Computed values

* InVCl2F (No. 123): r²SCAN+U volume 21.1 Å³ per atom
* Li2BaPaF8 (I-4): r2SCAN sizes of spin moments (with spin-orbit coupling, Pa) 0.75 μB, net spin moment (with spin-orbit coupling) 0.93 μB per formula unit